DFT results

Within r2SCAN+SOC, holes in rhombohedral Cu3NbSeS3 in R3m, No. 160 is found to have a peak τ-scaled power factor σS²/τ at 300 K under the constraint abs(S) ≥ 100 μV K⁻¹ of 14 ×10¹⁰ W/(m K² s).